{"formula": "L12 ZrRh3", "sg": "Pm-3m", "xc": "r²SCAN", "plasma energy [eV]": 6.2, "root mean square Fermi speed [×10⁶ m/s]": 0.51, "states of both spins at Fermi level [per eV per atom]": 0.83, "electron phonon coupling lambda": 0.43, "transport electron phonon coupling": 0.43, "phonon energy below which half of the transport coupling lies [meV]": 19}
{"formula": "TaMoC", "sg": "P4/nmm", "xc": "r²SCAN", "plasma energy (a) [eV]": 6.2, "plasma energy (c) [eV]": 5.7}
{"formula": "Ag3Sn", "sg": "I4/mmm", "xc": "PBEsol + spin-orbit coupling", "plasma energy [eV]": 6.9, "root mean square Fermi speed [×10⁶ m/s]": 1.00, "coupling weighted logarithmic mean phonon energy [meV]": 9.0, "coupling weighted root mean square phonon energy [meV]": 11, "lambda times mean square phonon energy [meV²]": 42, "phonon energy below which half of lambda lies [meV]": 9.4}
{"formula": "DyPtSi", "sg": "Pnma", "xc": "r²SCAN", "plasma energy [eV]": 4.2, "root mean square Fermi speed [×10⁶ m/s]": 0.55, "coupling weighted logarithmic mean phonon energy [meV]": 13, "coupling weighted root mean square phonon energy [meV]": 17, "lambda times mean square phonon energy [meV²]": 150, "phonon energy below which half of lambda lies [meV]": 12}
{"formula": "YIrAl5", "sg": "P4/mmm", "xc": "PBEsol + spin-orbit coupling", "plasma energy (a) [eV]": 5.1, "plasma energy (c) [eV]": 3.2}
{"formula": "Nb2Se", "sg": "C2/m", "xc": "r²SCAN", "plasma energy [eV]": 2.5, "root mean square Fermi speed [×10⁶ m/s]": 0.29, "states of both spins at Fermi level [per eV per atom]": 0.52, "electron phonon coupling lambda": 0.61, "transport electron phonon coupling": 0.60, "phonon energy below which half of the transport coupling lies [meV]": 18}
{"formula": "Mn3Ir5", "sg": "Cmmm", "xc": "GGA-PBEsol", "plasma energy (carriers by spin, majority) [eV]": 4.0, "states at Fermi level (carriers by spin, majority) [per eV per atom]": 0.47, "electron phonon coupling lambda (carriers by spin, majority)": 0.50, "transport electron phonon coupling (carriers by spin, majority)": 0.53, "plasma energy (carriers by spin, minority) [eV]": 3.3, "states at Fermi level (carriers by spin, minority) [per eV per atom]": 0.20}
{"formula": "Ni", "sg": "Fm-3m", "xc": "GGA-PBEsol", "plasma energy (carriers by spin, majority) [eV]": 5.1, "states at Fermi level (carriers by spin, majority) [per eV per atom]": 0.17, "electron phonon coupling lambda (carriers by spin, majority)": 0.053, "transport electron phonon coupling (carriers by spin, majority)": 0.052, "plasma energy (carriers by spin, minority) [eV]": 5.2, "states at Fermi level (carriers by spin, minority) [per eV per atom]": 1.44}
{"formula": "TmCuAs2", "sg": "P4/nmm", "xc": "r²SCAN", "plasma energy (a) [eV]": 6.6, "plasma energy (c) [eV]": 1.3}
{"formula": "V3B4", "sg": "Immm", "xc": "r²SCAN", "plasma energy [eV]": 5.0, "root mean square Fermi speed [×10⁶ m/s]": 0.46, "states of both spins at Fermi level [per eV per atom]": 0.38, "electron phonon coupling lambda": 0.28, "transport electron phonon coupling": 0.29, "phonon energy below which half of the transport coupling lies [meV]": 39}
{"formula": "antiperovskite Nd3InN", "xc": "r²SCAN", "plasma energy [eV]": 3.2, "root mean square Fermi speed [×10⁶ m/s]": 0.53, "states of both spins at Fermi level [per eV per atom]": 0.36, "electron phonon coupling lambda": 0.27, "transport electron phonon coupling": 0.30, "phonon energy below which half of the transport coupling lies [meV]": 14}
{"formula": "TiMnAs2", "sg": "P-3m1", "xc": "GGA-PBEsol", "plasma energy (carriers by spin, majority) [eV]": 3.0, "states at Fermi level (carriers by spin, majority) [per eV per atom]": 0.29, "electron phonon coupling lambda (carriers by spin, majority)": 0.38, "transport electron phonon coupling (carriers by spin, majority)": 0.43, "plasma energy (carriers by spin, minority) [eV]": 2.2, "states at Fermi level (carriers by spin, minority) [per eV per atom]": 0.45}
{"formula": "Sc2Zn5Al", "sg": "Amm2", "xc": "r²SCAN", "plasma energy (a) [eV]": 4.8, "plasma energy (b) [eV]": 4.2, "plasma energy (c) [eV]": 4.9}
{"formula": "L12 TiAl3", "sg": "Pm-3m", "xc": "r²SCAN", "plasma energy [eV]": 6.0, "root mean square Fermi speed [×10⁶ m/s]": 0.64, "states of both spins at Fermi level [per eV per atom]": 0.52, "electron phonon coupling lambda": 0.33, "transport electron phonon coupling": 0.38, "phonon energy below which half of the transport coupling lies [meV]": 29}
{"formula": "BaPt", "sg": "P63/mmc", "xc": "PBEsol + spin-orbit coupling", "plasma energy (a) [eV]": 2.0, "plasma energy (c) [eV]": 2.0}
{"formula": "Li2IrIn", "sg": "F-43m", "xc": "PBEsol + spin-orbit coupling", "plasma energy [eV]": 5.7, "root mean square Fermi speed [×10⁶ m/s]": 0.75, "coupling weighted logarithmic mean phonon energy [meV]": 11, "coupling weighted root mean square phonon energy [meV]": 22, "lambda times mean square phonon energy [meV²]": 130, "phonon energy below which half of lambda lies [meV]": 8.2}